{"compound": "baylissite (K₂Mg(CO₃)₂·4H₂O)", "system": "(10-2) surface plane, H-terminated, with K beneath", "method": "r2SCAN+rVV10", "outward relaxation of surface H atoms relative to the slab center [Å]": -0.26}